{"formula": "CaMg14Ti", "sg": "Pm, no. 6", "xc": "r²SCAN", "electric field gradient (EFG) Vzz at calcium nuclei [×10²¹ V/m²]": -1.10, "ηQ(Ca)": 0.93, "magnitude of e²qQ/h at the Ca site [MHz]": 1.09, "highest zero-field quadrupole resonance frequency of the Ca nuclei [MHz]": 0.212, "electric field gradient (EFG) Vzz at titanium nuclei [×10²¹ V/m²]": -1.36, "ηQ(Ti)": 0.07}
{"formula": "chromium diarsenide", "sg": "C2/m, no. 12", "xc": "r²SCAN", "calculated energy band gap [eV]": 0.00}
{"formula": "Zr9Mo4Rh", "sg": "P63/mmc, no. 194", "xc": "r²SCAN", "L*": 82, "a* value": 1, "CIE 1976 b* coordinate": 1, "C* value in CIELAB color space": 2}
{"formula": "Pd2InSb", "sg": "P21/c, no. 14", "xc": "HSE", "calculated energy band gap [eV]": 0.00}